DFT results

r²SCAN gives Sr2Pd5In3 in Ibam an energy above hull of 82 meV/atom, a cohesive energy of 3.76 eV/atom, a states at Fermi level of 0.44 per eV per atom, an unenhanced Sommerfeld coefficient of 10.4 mJ/(mol K²) and a density of 7.82 g/cm³.
r²SCAN predicts that Ga2CuZr in Cmcm has an energy above hull of 43 meV/atom, a cohesive energy of 4.27 eV/atom, a states at Fermi level of 0.44 per eV per atom, an unenhanced Sommerfeld coefficient of 4.12 mJ/(mol K²) and a density of 7.66 g/cm³.
r²SCAN gives MgAgSn in I4/mmm an energy above hull of 81 meV/atom, a cohesive energy of 2.69 eV/atom, a states at Fermi level of 0.32 per eV per atom, an unenhanced Sommerfeld coefficient of 2.28 mJ/(mol K²), a density of 6.41 g/cm³ and a formation energy with spin-orbit coupling of -0.072 eV/atom.
r²SCAN predicts that In2Y6CO in Fm-3m has an energy above hull of 0.0 meV/atom, a cohesive energy of 5.18 eV/atom, a states at Fermi level of 0.41 per eV per atom, an unenhanced Sommerfeld coefficient of 9.6 mJ/(mol K²) and a density of 5.79 g/cm³.
r²SCAN predicts that Nb3ZrMg2N6 in C2/m has an energy above hull of 94 meV/atom, a cohesive energy of 6.15 eV/atom, a states at Fermi level of 0.29 per eV per atom, an unenhanced Sommerfeld coefficient of 8.3 mJ/(mol K²) and a density of 6.48 g/cm³.
r²SCAN predicts that AuPtMg2La in I4mm has an energy above hull of 1 meV/atom, a cohesive energy of 4.13 eV/atom, a states at Fermi level of 0.57 per eV per atom, an unenhanced Sommerfeld coefficient of 6.70 mJ/(mol K²), a density of 8.75 g/cm³ and a formation energy with spin-orbit coupling of -0.835 eV/atom.
r²SCAN gives In2NiDy in Cmcm an energy above hull of 0.0 meV/atom, a states at Fermi level of 0.42 per eV per atom, an unenhanced Sommerfeld coefficient of 3.92 mJ/(mol K²) and a density of 9.16 g/cm³.
r²SCAN gives HfNiIrAl in F-43m an energy above hull of 9 meV/atom, a cohesive energy of 6.29 eV/atom, a states at Fermi level of 0.05 per eV per atom, an unenhanced Sommerfeld coefficient of 0.44 mJ/(mol K²), a density of 12.75 g/cm³ and a formation energy with spin-orbit coupling of -0.855 eV/atom.
r²SCAN gives BaSr2Ca6 in P42/mnm an energy above hull of 32 meV/atom, a cohesive energy of 1.99 eV/atom, a states at Fermi level of 1.31 per eV per atom, an unenhanced Sommerfeld coefficient of 27.81 mJ/(mol K²) and a density of 2.11 g/cm³.
r²SCAN gives Hf9Re4B in P63/mmc an energy above hull of 0.0 meV/atom, a cohesive energy of 7.06 eV/atom, a states at Fermi level of 0.55 per eV per atom, an unenhanced Sommerfeld coefficient of 18.2 mJ/(mol K²), a density of 14.98 g/cm³ and a formation energy with spin-orbit coupling of -0.382 eV/atom.
r²SCAN predicts that Ba2In3Ga in Cm has an energy above hull of 22 meV/atom, a cohesive energy of 2.96 eV/atom, a states at Fermi level of 0.18 per eV per atom, an unenhanced Sommerfeld coefficient of 2.58 mJ/(mol K²) and a density of 6.16 g/cm³.
r²SCAN predicts that La2RhAu3Al4 in P-4m2 has an energy above hull of 51 meV/atom, a cohesive energy of 4.64 eV/atom, a states at Fermi level of 0.58 per eV per atom, an unenhanced Sommerfeld coefficient of 13.6 mJ/(mol K²), a density of 8.84 g/cm³ and a formation energy with spin-orbit coupling of -0.873 eV/atom.
r²SCAN gives GaHf6As2 in P-62m an energy above hull of 41 meV/atom, a cohesive energy of 5.95 eV/atom, a states at Fermi level of 0.23 per eV per atom, an unenhanced Sommerfeld coefficient of 4.95 mJ/(mol K²), a density of 12.36 g/cm³ and a formation energy with spin-orbit coupling of -0.756 eV/atom.
r²SCAN predicts that β-DyAl3 in R-3m has an energy above hull of 8 meV/atom, a states at Fermi level of 0.27 per eV per atom, an unenhanced Sommerfeld coefficient of 2.56 mJ/(mol K²) and a density of 5.31 g/cm³. In the lab, DyAl3 (phase not stated) shows a density of 5.267 g/cm³ (X-ray density).
r²SCAN predicts that RhCo2Zr8 in C2/m has an energy above hull of 66 meV/atom, a cohesive energy of 5.70 eV/atom, a states at Fermi level of 0.65 per eV per atom, an unenhanced Sommerfeld coefficient of 16.9 mJ/(mol K²) and a density of 7.25 g/cm³.
r²SCAN predicts that SnGaEuH in P3m1 has an energy above hull of 4 meV/atom, a cohesive energy of 3.21 eV/atom, a states at Fermi level of 0.019 per eV per atom, an unenhanced Sommerfeld coefficient of 0.16 mJ/(mol K²), a density of 6.77 g/cm³ and a formation energy with spin-orbit coupling of -0.551 eV/atom.